Simulation summary

CoSb2-type rhodium diphosphide, germanium-for-phosphorus substitution (Ge_P), 4e site, x = 0.34, y = 0.62, z = 0.13, in the growth limit that most favours the defect | r2SCAN with HSE06 band edges | formation energy with Fermi level in mid gap 0.44 eV
TiGeO4 (space group P21/c), hydrogen in an interstitial position (H_i), growth conditions most conducive to defect formation | r2SCAN with HSE06 band edges (remark: further charges may be stable) | formation energy with Fermi level in mid gap -0.17 eV